Simulation summary

* ScTe (P63/mmc): r²SCAN phonon energy below which half of the resistivity at 77 K lies 12 meV
* CsW3Cl9 (P-3): r²SCAN+U+rVV10 mean on site force constant (Cs) 27 N/m, mean on site force constant (W) 276 N/m, mean on site force constant (Cl) 109 N/m
* Y3Pt2Sn3 (Cmcm, #63): r²SCAN states at the Fermi level 0.29 per eV per atom
* melt-quenched amorphous Ge6S57Se37: r²SCAN with HSE06's shift (remark: a learned potential made the glass; this method failed a lab check: Tauc gap, between like materials) calculated Tauc gap 1.993 eV